Q: What does SevenNet-l3i5 (machine-learned potential) give for TiO2 [P3221]?
A: The cell volume V (Z = 3) is 181.8 Å³.

Q: What does PET-OMAD-S (machine-learned potential) give for NbFeSb [F-43m]?
A: The cell volume V (Z = 4) is 204.6 Å³ and the volume per atom is 17.05 Å³.